{"formula": "Sc₂Fe₉Ga₈", "sg": "R-3m", "xc": "r2SCAN meta-GGA", "magnetic moment [μB/atom]": 0.00}